Q: What does r2SCAN+rVV10 give for La8SiP3Cl4 in R-3m?
A: The 3p orbital population per P atom (occupied states) is 3.6, the centre of gravity of the occupied P 3p states with respect to the Fermi energy is -2.94 eV, the 3p orbital population per Cl atom (occupied states) is 5.3 and the centre of gravity of the occupied Cl 3p states with respect to the Fermi energy is -6.91 eV.

Task: estimate the DFT (r2SCAN) result for intermetallic ScZrRu in Cmcm.
Answer: 3d orbital population per Sc atom (occupied states) 1.7, centre of gravity of the occupied Sc 3d states with respect to the Fermi energy -1.93 eV, 4d orbital population per Zr atom (occupied states) 3.1, centre of gravity of the occupied Zr 4d states with respect to the Fermi energy -1.90 eV, 4d orbital population per Ru atom (occupied states) 7.5 and centre of gravity of the occupied Ru 4d states with respect to the Fermi energy -2.29 eV